[DFT (r2SCAN)] GaZn2AuBa (I4mm, tetragonal): Ba 5p orbital occupancy per atom = 6.0, band center ε_5p − EF of occupied Ba states = -13.59 eV, Au 5d orbital occupancy per atom = 9.8, band center ε_5d − EF of occupied Au states = -4.74 eV, Zn 3d orbital occupancy per atom = 10, band center ε_3d − EF of occupied Zn states = -7.41 eV
[DFT (r2SCAN)] MnCu6La4S10 (P-1, triclinic), V_Mn^{0} defect, Mn-rich: formation energy before relaxation = 2.56 eV
[DFT (r2SCAN)] P2O5 (P41212): mh* (ab plane) = 6.1 m₀, effective hole mass along the crystallographic c axis = 2.1 m₀
[DFT (r2SCAN)] Ba2Pd3CuSb4 (P-4m2): cell volume per atom = 24.4 Å³ per atom
[DFT (r2SCAN)] GaV3C (Cmcm, orthorhombic): plasma frequency ωp = 2.7 eV, vF,rms = 0.25 ×10⁶ m/s, N(EF) for both spins = 0.53 per eV per atom, λep = 0.51, λtr = 0.52, phonon energy at which the cumulative transport electron-phonon coupling reaches half its total = 25 meV
[r²SCAN+D3(BJ)] ordered KRbSe0.5Te0.5 (R3m, rhombohedral): average electron effective mass = 0.33 m₀
[PET-OMAD-S (machine-learned potential)] PdCuHf2 (P21/m, monoclinic), 2/2 SL: E_f = -0.42 eV/atom
[r²SCAN+U+rVV10] NiPNO5 (Pmn21, orthorhombic): average electron effective mass = 13.00 m₀
[r²SCAN+rVV10 with HSE06 band edges] TlLuTe2 (R-3m), Lu on Tl's site, in the growth that favours it most (remark: further charges may be stable): formation energy (EF = Eg/2) = 1.94 eV
[PET-OMat-S (machine-learned potential)] Sc3In3GaN7 (R3m): lowest q = 0 optical phonon frequency ν_opt (minus sign if imaginary) = 63.32 cm-1
[DFT (r2SCAN)] PtCa2BaO5 (Immm, orthorhombic): C44 = 72.4 GPa, C55 = 71.0 GPa, C66 = 36.9 GPa
[CAM-B3LYP] ordered Hf0.8Ti0.2S1.2Se0.8 (P3m1, trigonal), under uniaxial strain of +0.5% in the [1-100] direction: computed band-gap energy = 3.43 eV